First-principles data

Crystal & Symmetry & Theory & κ$_{L}$ (Slack, 300 K) [W/(m K)] & experimental value \\
\hline
Al$_{2}$GeTe & I-42d & Slack's formula on r2SCAN's elastic constants & 6.9 & - \\
ZrSiO4 & I41/amd & Slack's formula on r2SCAN's elastic constants & 15.5 & thermal conductivity = 5.02 W/(m K) (zircon, ceramic, 298 K) \\
Y2O2(O2) & C2/m & Slack's formula on r2SCAN's elastic constants & 5.0 & - \\